DFT results

- RuRhPt4 [P4/mmm]: r2SCAN+SOC magnetic anisotropy constant -1.24 MJ/m³, magnetic anisotropy energy -0.69 meV per magnetic atom
- YAlIrO6 [P-31c]: r2SCAN+SOC magnetic anisotropy constant 13.4 MJ/m³
- FePt2 [I4/mmm]: r2SCAN+SOC magnetic anisotropy constant 2.72 MJ/m³, magnetic anisotropy energy 0.73 meV per magnetic atom, magnetic anisotropy field 6.4 T, magnetic hardness parameter 1.74, bound on the energy product 225 kJ/m³, spin magnetisation 1.06 T
- LaCo2Al [R-3m]: r2SCAN+SOC magnetic anisotropy constant -1.03 MJ/m³, magnetic anisotropy energy -0.26 meV per magnetic atom
- CoMn2O6 [C2/m]: r2SCAN+SOC magnetic anisotropy constant 0.29 MJ/m³, magnetic anisotropy energy 0.056 meV per magnetic atom, magnetic anisotropy field 0.83 T, magnetic hardness parameter 0.69, bound on the energy product 154 kJ/m³, spin magnetisation 0.88 T
- α-chromium oxyhydroxide [R3m]: r2SCAN+SOC magnetic anisotropy constant 0.27 MJ/m³, magnetic anisotropy energy 0.057 meV per magnetic atom
- double perovskite Sr2LuRuO6: r2SCAN+SOC magnetic anisotropy constant 0.12 MJ/m³, magnetic anisotropy energy 0.10 meV per magnetic atom
- MnIrZn2 [Fm-3m]: r2SCAN+SOC magnetic anisotropy constant -6.67 MJ/m³, magnetic anisotropy energy -2.3 meV per magnetic atom
- Zr2Co2In [P4/mbm]: r2SCAN+SOC magnetic anisotropy constant -0.59 MJ/m³, magnetic anisotropy energy -0.16 meV per magnetic atom
- MnSnVF6 [P-31c]: r2SCAN+SOC magnetic anisotropy constant 0.080 MJ/m³, magnetic anisotropy energy 0.033 meV per magnetic atom, spin magnetisation 0.17 T
- VFe4Co [P4/mmm]: r2SCAN+SOC magnetic anisotropy constant -0.75 MJ/m³, magnetic anisotropy energy -0.055 meV per magnetic atom, spin magnetisation 1.72 T
- CoPt6Ga [P4/mmm]: r2SCAN+SOC magnetic anisotropy constant 1.48 MJ/m³, magnetic anisotropy energy 1.1 meV per magnetic atom
- Ag2MnAlTe4 [I-4]: r2SCAN+SOC magnetic anisotropy constant -0.62 MJ/m³, magnetic anisotropy energy -0.94 meV per magnetic atom, spin magnetisation 0.19 T
- VIrPtZn [P4mm]: r2SCAN+SOC magnetic anisotropy constant 2.53 MJ/m³, magnetic anisotropy energy 0.89 meV per magnetic atom
- TiV3Al2 [P4/nmm]: r2SCAN+SOC magnetic anisotropy constant -0.15 MJ/m³, magnetic anisotropy energy -0.028 meV per magnetic atom
- ScCrB4 [Pbam]: r2SCAN+SOC magnetic anisotropy constant 0.019 MJ/m³, magnetic anisotropy energy 0.0062 meV per magnetic atom